Calculated properties

compound	symmetry	case	theory	remark	formation energy [eV per atom]	expt.
Ca4Pd3	C2/c	no spin	r²SCAN	-	-0.6	-
hexagonal close-packed Mg	-	ISPIN = 1	r²SCAN	-	0.0	-
BaSrInF7	Pnma, No. 62	-	r²SCAN	-	-3.7	-
Mg3Ni2Ga2	Pbcm	-	r²SCAN	-	-0.3	-
Ba4H4ICl3	I4mm, No. 107	-	r²SCAN	-	-1.7	-
CaTiSeO6	P-31m, No. 162	-	SevenNet-0 (machine-learned potential)	-	-1.9	-
SrK2SiS3Se	P1, No. 1	-	rev-vdW-DF2	doubtful: it includes the strain energy of another functional's geometry	-1.4	-
As2O5	P212121	-	r²SCAN0	-	-1.2	formation enthalpy = -924.9 kJ/mol, or -1.369 eV/atom (orthorhombic, 298.15 K)
Ba2CdO3	I4/mmm, No. 139	-	LDA	doubtful: it includes the strain energy of another functional's geometry	-2.2	-
Ti3GaN	Cmcm, No. 63	-	r²SCAN	-	-1.2	-
MoPt5	P-62m, No. 189	-	PET-OMAD-S (machine-learned potential)	-	-0.2	-
LaMn2C2	I4/mmm, No. 139	-	r²SCAN	-	-0.2	-
RaS2	C2/c, No. 15	-	PBEsol	-	-1.4	-
sulvanite-type Cu3TaSe4	P-43m	-	r²SCAN	-	-0.6	-
Bi2ZnFe2O7	P21, No. 4	-	r²SCAN+rVV10	-	-1.5	-
Nb6InSn	Pm-3, No. 200	-	r²SCAN	-	-0.1	-
RbPuO4	P21/c, No. 14	-	r²SCAN+U	-	-2.3	-
HoGaBr6	P21/c	-	r²SCAN+rVV10	-	-1.5	-
Zr3InN	C2/m, No. 12	-	r²SCAN	-	-1.0	-
Ni3Cu	R-3m, No. 166	-	r²SCAN	-	0.0	-
HoAu2	I4/mmm	-	HSE06	-	-0.9	-
CaNi4S2O6	P-3m1, No. 164	-	r²SCAN	-	-1.1	-
HgBeF4	Cmcm	-	r²SCAN	-	-2.5	-
BaS3	Aea2, No. 41	-	HSE06	-	-1.2	-